trigonal IrNaCsCl₆ in P312 | HSE | theoretical least direct gap: 1.43 eV
MnGe in P6/mmm | GGA-PBEsol | plasma energy (carriers by spin, majority): 3.0 eV | states at Fermi level (carriers by spin, majority): 0.45 per eV per atom | electron phonon coupling lambda (carriers by spin, majority): 0.36 | transport electron phonon coupling (carriers by spin, majority): 0.27 | plasma energy (carriers by spin, minority): 1.9 eV | states at Fermi level (carriers by spin, minority): 0.26 per eV per atom
trigonal Be₂AcLiH₈ in P-3 | r²SCAN | bulk over shear modulus: 1.04 | longitudinal sound speed: 3.92 km/s | transverse sound speed: 2.54 km/s | mean sound speed: 2.79 km/s | Debye temperature: 380 K | minimum lattice thermal conductivity: 1.0 W/(m K)
tetragonal Ga₃AgAs₂Se₂ in P-4m2 | BLYP | theoretical band gap: 0.00 eV
trigonal Ga₂Mg₂Te₂S₃ in P-3m1 | r2SCAN+rVV10 | hole mass (in the ab plane): 0.47 m_e | hole mass (along c): 7.2 m_e
tetragonal SiH₈ in I-4m2, at 0.5 GPa | DD-RSH-CAM | theoretical smallest direct gap: 11.22 eV
C7H4NiO2S7 in C2/c | TASK (remark: doubtful) | hole mass (harmonic mean over directions): 5.655 m_e
cubic C(110) on a Ge(110) substrate, lattice match 4 | r2SCAN+rVV10 with HSE06 band edges | valence offset (film less substrate): -0.572 eV | conduction offset (film less substrate): 4.06 eV
BaYAuTe3 in Pnma | r2SCAN+rVV10 | mean Bader charge (Ba): 1.41 e | mean Bader charge (Y): 1.87 e | mean Bader charge (Au): -0.44 e | mean Bader charge (Te): -0.94 e
LiGa(SeO3)2 in I-42d, at 300 K | r²SCAN | cubic forces at classical thermal displacements percent of harmonic: 16 | four phonon percent of heat carrying phonons scattering: 15 | tunnelling percent of conductivity: 14
(01-12)-oriented cadmium metagermanate ilmenite surface, outermost layer O, subsurface CdO | r²SCAN | filled surface states above valence top: 0.38 eV | tensile surface stress averaged over directions: 1.7 N/m
amorphous C38Si24B20N18 at 3.048 g/cm³ | r2SCAN+rVV10 (remark: a learned potential made the glass) | mean Born charge (B): 1.34 e | mean Born charge (C): -1.42 e | mean Born charge (N): -2.84 e | mean Born charge (Si): 3.25 e